Calculated properties

DFT-r2SCAN predicts that hexagonal FeInO3 has a magnetic moment per formula unit of 0.00 μB. r2SCAN+D4 predicts that AlSbO4 in P-421m has a net moment per formula unit of 0.00 μB. DFT-PBEsol gives MnInGe in I4mm (remark: another spin order may be lower) a magnetic moment of 1.64 μB/formula unit. DFT-r2SCAN gives lanthanum lutetium selenide (LaLuSe2) in R-3m a magnetic moment per formula unit of 0.00 μB. DFT-r2SCAN gives ZnInMnO4 in Imma a magnetic moment of 0.00 μB per formula unit. DFT-r2SCAN gives ThAuPb intermetallic in F-43m a magnetic moment per formula unit of 0.00 μB. HSE03 predicts that half-Heusler MnRhSb has a magnetic moment of 3.96 μB/formula unit. HSEsol gives silver vanadium oxide (Ag3VO4) in P21/c a magnetic moment per formula unit of 0.00 μB. DFT-PBE gives Co5Ag6Ir intermetallic in P3m1 (remark: another spin order may be lower) a magnetic moment per formula unit of 8.86 μB. DFT-HSE06 predicts that YScO2Te in Cmcm has a M_tot of 0.00 μB per formula unit. DFT-r2SCAN predicts that lanthanum aluminum silicide (LaAl4Si3) in P21/c has a net magnetic moment of 0.00 μB/formula unit. TASK predicts that sodium manganese arsenide (NaMnAs) in P4/nmm has a net magnetisation per formula unit of 0.00 Bohr magnetons. r2SCAN+U gives ScCr2W2O3F9 in R32 a total magnetic moment of 0.00 μB/formula unit. DFT-r2SCAN gives Ce5Ir4 intermetallic in Pnma a magnetic moment of 3.44 μB per formula unit. r2SCAN+U gives Rb3CrCl5 in C2/c (remark: the magnetic order is undecided) a magnetic moment per formula unit of 4.00 μB. DFT-r2SCAN gives Y4CoRu intermetallic in C2/c a total spin moment of 0.1 μB per formula unit. DFT-HSE06 gives cadmium beryllium telluride (Cd3BeTe4) in Cmc21 a magnetic moment of 0.00 μB per formula unit. DFT-PBEsol predicts that Fe2Pt3Pd2 intermetallic in C2/m (remark: another spin order may be lower) has a total magnetic moment per formula unit of 7.25 μB. PBEsol+SOC predicts that Zr4FeCu3 intermetallic in P4/mmm has a net moment of 1.14 μB/formula unit. DFT-r2SCAN gives V5CrO9F3 in Amm2 (remark: another spin order may be lower) a magnetic moment of 9.99 μB per formula unit. HSEsol predicts that Cs7YbHg4Ge4Te16 in P1 has a magnetic moment of 0.00 μB/formula unit. DFT-r2SCAN gives zirconium iron silicide (Zr2Fe3Si4) in Cmce a magnetic moment of 2.13 μB/formula unit. PBE+D3 gives rutile-type MnF2 (remark: D3 may have made this false; in its own antiferromagnetic order) a total magnetic moment of 0.00 μB per formula unit. DFT-r2SCAN predicts that NaP in P212121 has a net moment of 0.00 μB/formula unit. r2SCAN+rVV10 predicts that RbBF4 in I-4 has a net moment of 0.00 μB/formula unit. DFT-r2SCAN gives magnesium platinum oxide (Mg2Pt3O8) in C2/m a magnetic moment per formula unit of 0.00 μB. MS-B86bl predicts that PdNi4Cu4 intermetallic in I4/mmm (remark: other calculations of this phase find no net moment) has a magnetic moment of 2.06 μB/formula unit. DFT-r2SCAN predicts that barium monoferrite (BaFe2S4) has a total spin moment of 0.00 μB per formula unit. r2SCAN+rVV10 gives GeSb4Se4 in P-3m1 a total spin moment of 0.00 μB/formula unit. r2SCAN+rVV10 predicts that iron gallium chloride (Fe2Ga5Cl9) in I4mm has a total magnetic moment of 0.00 μB/formula unit. r2SCAN+rVV10 gives W3MoTe2Se6 in R3m a net moment of 0.00 μB/formula unit. r2SCANh gives magnesium oxide (MgO2) in Pa-3 a magnetic moment of 0.00 μB/formula unit.